Computed values

Calculations on monoclinic VPt3S2Se6 (space group Pm) with r²SCAN+D3(BJ) (remark: doubtful: it includes the strain energy of another functional's geometry) yield a formation enthalpy of -0.5 eV atom⁻¹.
Measurements on BiVO4 (pucherite, Pbcn) find a density of 6.57 g/cm³ (calculated from X-ray cell). With HSE06, we obtain for tetragonal scheelite bismuth vanadium tetraoxide (space group I4_1/a) a calculated minimum direct energy gap of 3.49 eV, a volumetric mass density of 7.09 g/cm³ and an energy relative to the most stable decomposition products of 25 meV atom⁻¹.
Measurements on unstrained SrTiO3 (Pm-3m) find a refractive index of 2.417 (at 580 nm). Measurements on unstrained SrTiO3 (perovskite, Pm-3m) find an electronic permittivity of 5.2. Calculations on cubic strontium titanium trioxide (space group Pm-3m) (applied [110]–[001] shear of +1.12%) with r²SCAN+D3(BJ)-ATM yield a lowest q = 0 optical phonon frequency ν_opt (minus sign if imaginary) of -75.63 cm-1, an orientationally averaged electronic relative permittivity εr,∞ of 5.631 and a directionally averaged long-wavelength refractive index of 2.373.
Calculations on orthorhombic ScRuSi (space group Pnma) with r2SCAN yield a C44 of 67.4 GPa, a C55 of 38.9 GPa and a C66 of 84.1 GPa.
Calculations on orthorhombic GdNiGe2 (space group Cmcm) with r2SCAN yield a C11 of 153 GPa, a C12 of 77.4 GPa, a C13 of 67.8 GPa, a C22 of 177 GPa, a C23 of 102 GPa and a C33 of 160 GPa.
With r²SCAN+rVV10, we obtain for orthorhombic Ba2CdAs2 (space group Cmc2_1) a calculated band gap of 0.8 eV.
With r2SCAN, we obtain for monoclinic Sr2Eu(BO3)2 (space group C2/m) a net spin moment of 0.6 μB per atom.
With r²SCAN+U+rVV10, we obtain for monoclinic Cu2CrBr6 (space group C2/c) a μ0M of 0.10 T and a degree of spin polarisation at the Fermi energy of 100 %.
With a dielectric-dependent hybrid + SOC, we obtain for the β-Ga2O3/β-(InxGa1−x)2O3 (x = 0.25) interface (substrate: β-In0.25Ga1.75O3(001)) a conduction band lineup (second layer measured from the first layer) of -0.237 eV, a calculated Eg(first layer) of 4.800 eV and a calculated Eg(second layer) of 4.559 eV.
Calculations on a neutral K vacancy (next to 2 F and 4 H) in K4H3F (space group I4/mmm) (32-atom cell) with PBEsol yield a total magnetic moment per cell of 1 μ_B and a highest spin magnetic moment among all atomic sites of 0.047 μ_B.
Calculations on AuIrF6 (space group P-1) with r²SCAN+rVV10 yield an average spin moment ms per Au site including the moments it induces of 1 μ_B and an average spin moment ms per Ir site including the moments it induces of 1 μ_B.
Calculations on orthorhombic MgCo2Ga3 (space group Cmcm) with r2SCAN yield a Drude plasma frequency of 3.41 eV, a root-mean-square Fermi velocity of 3.61 ×10⁵ m/s, a product of electrical resistivity ρ and carrier mean free path λ of 17.3 ×10⁻¹⁶ Ω m², a lowest free-carrier plasma energy of 3.32 eV, a largest principal value of ωp of 3.53 eV and a resistivity × MFP along the best axis of 16.4 ×10⁻¹⁶ Ω m².